Simulation summary

hexagonal Ni18ZnGa11Al6 (P-62m) | r²SCAN | unit cell volume: 496.8 Å³ | number of atoms in the cell: 36
rutile titanium(IV) oxide (P4_2/mnm) | GGA-PBE | cell volume (6 atoms): 64.00 Å³